Compound & Space group & Theory & Result \\
\hline
Sc$_2$Hf$_4$C$_3$S$_3$ & C2/c, #15 & DFT-r2SCAN & unit cell volume 718.6 Å³; number of atoms in the cell 48; volume per atom 14.97 Å³ \\
LaCu$_2$ & P6/mmm, #191 & PW91 & unit cell volume (Z = 1) 62.93 Å³ \\
CoHf$_2$Se$_6$ & P$\bar{3}$m1, #164 & r2SCAN+rVV10 & unit cell volume (Z = 2) 413.6 Å³ \\
CrSnF6 & R-3 & DFT-PBEsol & unit cell volume (hexagonal axes, Z = 3) 360.0 Å³; volume per atom 15.00 Å³ \\
ordered In$_{0.5}$Ga$_{1.5}$Sb & P$\bar{3}$m1, #164 & DFT-r2SCAN & unit cell volume 144.5 Å³; number of atoms in the cell 6 \\
CsRbTe3 & Cmc21 & PET-OMAD-S (machine-learned potential) & unit cell volume (20 atoms) 817.7 Å³ \\
NbHfAl & Imma & r2SCAN+SOC & unit cell volume 226.4 Å³; number of atoms in the cell 12 \\
TiRh$_2$ & C2/m, #12 & DFT-r2SCAN & unit cell volume (12 atoms) 171.1 Å³ \\
PbSi4C4Sn & P3m1 & PET-OMat-S (machine-learned potential) & unit cell volume 151.5 Å³; number of formula units Z 1 \\
NaAuO$_2$ & Cmcm, #63 & DFT-r2SCAN & unit cell volume 233.6 Å³; number of formula units Z 4 \\
In$_3$BNP$_3$ & Amm2, #38 & DFT-r2SCAN & unit cell volume (16 atoms) 307.7 Å³ \\
CaSnS$_2$ & P4/mmm, #123 & DFT-HSE06 & unit cell volume 95.67 Å³; number of atoms in the cell 4 \\
Fr$_2$TlRhF$_6$ & Fm$\bar{3}$m, #225 & PET-MAD-S 1.6 (machine-learned potential) & unit cell volume (40 atoms) 805.7 Å³ \\
CsLaCdCl$_6$ & P312, #149 & DFT-r2SCAN & unit cell volume 334.1 Å³; number of formula units Z 1; volume per atom 37.12 Å³ \\
Cr & Im-3m & DFT-r2SCAN & unit cell volume (2 atoms) 22.41 Å³; volume per atom 11.21 Å³ \\
TiTaAl & P6$_3$/mmc, #194 & DFT-r2SCAN & unit cell volume (6 atoms) 99.32 Å³; volume per atom 16.55 Å³ \\
PtAlO$_4$ & P$\bar{4}$2$_1$m, #113 & PET-OMAD-S (machine-learned potential) & unit cell volume (12 atoms) 118.0 Å³; volume per atom 9.835 Å³ \\
LiScMg6Ti2C & P3m1 & DFT-r2SCAN & unit cell volume 217.7 Å³; number of atoms in the cell 11 \\
phenacite-type Ge$_3$N$_4$ & - & PET-MAD-S 1.6 (machine-learned potential) & unit cell volume 172.3 Å³; number of atoms in the cell 14 \\
Li$_2$WO$_4$ & R$\bar{3}$, #148 & PBE0 & unit cell volume (hexagonal axes) 1724 Å³; number of formula units Z 18; volume per atom 13.68 Å³ \\
CoPt$_2$NiAl$_4$ & Pm, #6 & MACE-MPA-0 (machine-learned potential) & unit cell volume (8 atoms) 107.7 Å³ \\
K$_2$AgCl & Cmcm, #63 & DFT-r2SCAN & unit cell volume (Z = 4) 541.6 Å³ \\
SrGeTeO6 & P312 & DFT-r2SCAN & unit cell volume (9 atoms) 121.6 Å³ \\
CaCoGa$_6$ & P4/mmm, #123 & DFT-r2SCAN & unit cell volume (Z = 1) 140.5 Å³ \\
C$_5$H$_5$NO & P4$_1$2$_1$2, #92 & HSE06+D3 & unit cell volume (48 atoms) 446.4 Å³ \\
Ru$_2$NiGe$_2$Si & P3m1, #156 & DFT-r2SCAN & unit cell volume (6 atoms) 78.36 Å³ \\
NbCu$_7$ & Fm$\bar{3}$m, #225 & DFT-r2SCAN & unit cell volume (32 atoms) 404.3 Å³; volume per atom 12.63 Å³ \\
Hf$_3$Zr$_3$PtLi & R3, #146 & r2SCAN+rVV10 & unit cell volume (hexagonal axes, 24 atoms) 484.8 Å³; volume per atom 20.20 Å³ \\
CoPtCu$_5$ & R3m, #160 & DFT-HSE06 & unit cell volume (hexagonal axes, Z = 3) 265.7 Å³ \\
LiSCN & Pnma & DFT-r2SCAN & unit cell volume (Z = 4) 241.4 Å³; volume per atom 15.09 Å³ \\
HfAu$_2$In & P4/mmm, #123 & DFT-PBEsol & unit cell volume 76.46 Å³; number of atoms in the cell 4; volume per atom 19.12 Å³ \\
Y$_2$RuO$_6$ & Pbca, #61 & DFT-r2SCAN & unit cell volume (72 atoms) 911.5 Å³ \\